According to DFT (PBE), SiGe3 (Imm2) has a unit cell volume of 367.3 Å³, a number of atoms in the cell of 16 and a volume per atom of 22.96 Å³.